DFT results

tetragonal BaO$_2$(001) deposited on cubic LaAlO$_3$(100)
functional: r2SCAN+rVV10
interface separation energy: 1.64 J/m²
shortest interatomic distance across the interface: 1.88 Å
interfacial dipole shift: -1.15 eV

body-centered tetragonal In(101) deposited on orthorhombic CoB(001), fit 3
functional: r2SCAN+rVV10
interface separation energy: 2.55 J/m²
shortest interatomic distance across the interface: 2.46 Å
work function of the film minus that of the substrate: -1.28 eV

fcc Rh(100) deposited on L12 ScRh$_3$(100), fit 2
functional: r2SCAN+rVV10
interface separation energy: 5.77 J/m²
shortest interatomic distance across the interface: 2.65 Å
work function of the film minus that of the substrate: 0.254 eV

Co(0001) on C(110) (diamond structure)
functional: r2SCAN+rVV10
remark: this method failed its lab check
work of interfacial separation per unit area: 4.58 J/m²
work of adhesion W$_{ad}$ (at most 2γ_metal): 4.58 J/m²
measured: Co on C (graphite): work of adhesion = 3.2 J/m² (1773 K, liquid metal, contact angle)